r2SCAN predicts that orthorhombic Ni10LaBa (Pmmm) has a bulk resistivity times mean free path along the axis where the product is largest of 16.6 ×10⁻¹⁶ Ω m² and a transport spin polarization P_t of 10 %. r²SCAN+rVV10 shifted to the HSE06 gap predicts that monoclinic K2RbCs3Cl6 (C2/m) has a photon energy at which the direct absorption coefficient reaches 1 μm⁻¹ of 6.35 eV, a computed absorption edge offset above E_g of 0.03 eV, a photon energy at which the direct absorption coefficient reaches 10 μm⁻¹ of 6.90 eV, a direct contribution to the absorption coefficient at 589 nm of 0.00 per μm and a theoretical maximum power conversion efficiency of a 0.5 μm thick solar cell from direct absorption of 0.0 %. r2SCAN gives rhombohedral Ni7Mn2Y3 (R-3m) (remark: metallic, and in good metals electrons carry most of the heat) a Pugh ratio (K/G) of 2.23, a longitudinal speed of sound of 5.24 km/s, a S-wave velocity V_S of 2.77 km/s, an average sound velocity of 3.10 km/s, a Debye temperature θ_D of 375 K and a minimum lattice thermal conductivity of 0.99 W/(m K). r2SCAN gives monoclinic Gd2PbSi2S8 (Cc) a ΔE_hull of 0.0 meV/atom, a cohesive energy of the solid of 4.77 eV atom⁻¹, a density of 4.58 g cm⁻³ and a ΔH_f (incl. SOC) of -1.378 eV atom⁻¹. As measured, Gd2PbSi2S8 (R-3c) has a density of 4.663 g/cm³ (powder, calculated from lattice parameters).